{"formula": "Rb4PbO4", "sg": "P-1", "xc": "r2SCAN meta-GGA", "rms displacement of O along the a axis at 298 K [Å]": 0.147, "√⟨u_b²⟩ of O at 298 K [Å]": 0.148, "O c-axis RMS displacement at 298 K [Å]": 0.155}
{"formula": "Rb2USCl5", "sg": "I4mm", "xc": "r²SCAN+U", "largest on-site spin moment (sphere-integrated) [Bohr magnetons]": 1.14}
{"formula": "Zr2Si deposited on 6H-SiC(000-1)", "xc": "r²SCAN with HSE06 band edges", "remark": "this method failed its lab check", "Φ_Bn [eV]": 1.07, "Φ_Bp [eV]": 1.84}
{"formula": "B20 PdAl", "xc": "r2SCAN meta-GGA", "interband contribution to ε_2 at 3 eV": 17, "interband contribution to ε_2 at 5 eV": 6.6}